Formula & Space group & Theory & Bandgap calculated with spin–orbit coupling (SOC) [eV] \\
\hline
La$_{3}$Au$_{4}$Zn$_{7}$ & #12 & DFT (r2SCAN) & 0.00 \\